First-principles data

At the r²SCAN+rVV10 level, monoclinic NH₄Gd(C₂O₄)₂·H₂O [P2/c] shows an enthalpy of formation of -1.40 eV per atom.
At the an optimally tuned hybrid with spin-orbit coupling level, tetragonal Zn₂AsI [I4̄2d] shows a calculated bandgap of 2.49 eV.
According to r²SCAN+rVV10 with HSE06 band edges, Fm-3m Li3Sb(110) on Fm-3m CrN(100) has a VBO (Li₃Sb relative to CrN) of 0.936 eV and a CBO (Li₃Sb relative to CrN) of 0.345 eV.
At the r2SCAN meta-GGA level, hexagonal YbPdTl intermetallic [P6̄2m] shows an abs. cross section per particle volume (small sphere in water, 400–700 nm) of 23 μm²/μm³ and an abs. cross section per particle volume (small sphere in water, 700–1350 nm) of 4.6 μm²/μm³.
At the mBEEF level, Mn2CoZn [P4mm] (-0.75% biaxial strain in the (100) plane) shows a DOS within ~0.2 eV of EF of 0.807 states/eV per atom, an average electron speed at the Fermi level of 2.534 10⁵ m/s, a spin polarization ratio near the Fermi energy of -54.51 % and a highest spin magnetic moment among all atomic sites of 3.927 Bohr magnetons.
At the r²SCAN with HSE06 band edges level, gallium on the indium site (Ga_In) in luzonite-type InGa₃N₄ (at the chemical potentials of the host's decomposition phases) (remark: Its formation energy is below zero at every Fermi level, so either the crystal takes up this defect in bulk, or a competing phase that would limit it isn't listed) shows an energy of formation for net charge 0 with the electron chemical potential at the VBM of -0.35 eV.
According to HSE06 hybrid DFT, AuAsTe2 [P2] has a calculated minimum direct energy gap of 1.11 eV, a calculated electronic band gap Eg with SOC included of 0.87 eV and a calculated minimum direct band gap with spin-orbit coupling of 1.10 eV.
According to r²SCAN+rVV10, monoclinic Cs₂Cu₂PaS₄ (cesium copper protactinium sulfide) [C2/m] has a magnetization M of 0.00 Bohr magnetons per atom.
According to r²SCAN+rVV10, glassy SiLaBOx (Si:La:B = 60:21:19) (remark: a learned potential made the glass) has a mean Born charge of B of 2.29 e, a mean Born charge of La of 3.84 e, a mean Born charge of O of -1.77 e and a mean Born charge of Si of 3.25 e.
At the r²SCAN+rVV10 shifted to the HSE06 gap level, triclinic CsKSiOS₂ [P1̄] shows a refractive index at 589 nm in a direction 38° from the a axis of 1.78, a refractive index at 589 nm at 45° to the c axis of 1.82 and a RI at 589 nm (vibration direction 44° from b) of 1.94.
At the r2SCAN meta-GGA level, a defect pair of an oxygen interstitial and a zirconium atom occupying a hafnium lattice site (Oᵢ–Zr_Hf) in monoclinic HfO₂ shows a (2+/0) charge transition level above the VBM of 0.14 eV and a (0/2−) charge transition level above the VBM of 1.64 eV.
At the BEEF-vdW level, the (101̄0) face of hexagonal HfNiGe (hafnium nickel germanide) [P6₃mc] (t_film = 14.0 Å) shows a DOS within ~0.2 eV of EF of 0.482 states/eV per atom.